First-principles data

- HfZrN (space group P2/m): r2SCAN+SOC (remark: doubtful: it includes the strain energy of another functional's geometry) energy of mixing from Hf2N and Zr2N in the P-3m1 structure -0.695 meV/atom